Computed values

According to r²SCAN+rVV10, CuMoTeO6 (P21212) (at 300 K) has a phonon frequency at 50% of cumulative κ_lat (grain size 100 nm) of 61 cm^-1 and a phonon frequency at 90% of cumulative κ_lat (grain size 100 nm) of 258 cm^-1. At the r²SCAN+rVV10 level, ordered Cd0.5Zn0.5Se (Cm) shows a 44 component of the elastic stiffness tensor in Voigt notation of 25.5 GPa, a 55 component of the elastic stiffness tensor in Voigt notation of 22.1 GPa, a 66 component of the elastic stiffness tensor in Voigt notation of 15.0 GPa, a 15 component of the elastic stiffness tensor in Voigt notation of 2.6 GPa, a 25 component of the elastic stiffness tensor in Voigt notation of 6.6 GPa and a 35 component of the elastic stiffness tensor in Voigt notation of -9.6 GPa.